At the HSE level, InMn in Pm-3m (remark: not the ground state) shows a unit cell volume (2 atoms) of 41.29 Å³.

At the r²SCAN level, InPd2Pt3 in Fddd shows a unit cell volume of 758.6 Å³ and a number of atoms in the cell of 48.

At the r2SCAN+rVV10 level, YGdCBr2 in P3m1 shows a unit cell volume (Z = 1) of 120.2 Å³.

According to r²SCAN, Ag4Pd3 in C2/m has a unit cell volume (Z = 2) of 231.8 Å³.

According to HSEsol, CdHgSi2As4 in I-4 has a unit cell volume of 373.1 Å³, a number of formula units Z of 2 and a volume per atom of 23.32 Å³.

At the r2SCAN+rVV10 level, Co4Sb9As3 in R3 shows a unit cell volume (hexagonal axes) of 1028 Å³ and a number of formula units Z of 3.

At the LAK level, SnSiO4 in P-421m shows a unit cell volume of 119.1 Å³ and a number of formula units Z of 2.

According to PET-OMat-S (machine-learned potential), MgPb2SeTe2 in I4/mmm has a unit cell volume (12 atoms) of 381.4 Å³ and a volume per atom of 31.78 Å³.

According to GGA-PBEsol, Ca6SeTe5 in C2/m has a unit cell volume of 723.4 Å³ and a number of formula units Z of 2.

According to GGA-PBE, spinel manganese ferrite has a unit cell volume (56 atoms) of 602.6 Å³.

According to DFT-LDA, V4N2PAs in P-6m2 has a unit cell volume of 86.51 Å³ and a number of formula units Z of 1.

According to HSE, Ga5FeLa in P4/mmm (remark: not the ground state; doubtful) has a unit cell volume of 129.9 Å³ and a number of atoms in the cell of 7.

At the PET-OMat-S (machine-learned potential) level, HfCdGa2 in C2/m shows a unit cell volume of 147.9 Å³ and a number of formula units Z of 2.

At the GGA-PBEsol level, double perovskite calcium magnesium tungstate shows a unit cell volume (Z = 2) of 229.5 Å³.

At the SevenNet-l3i5 (machine-learned potential) level, ZrPt2Ni in P4/mmm shows a unit cell volume (Z = 1) of 62.52 Å³.

At the r2SCAN+rVV10 level, In2Cd5Se8 in I-4m2 shows a unit cell volume (Z = 2) of 853.2 Å³.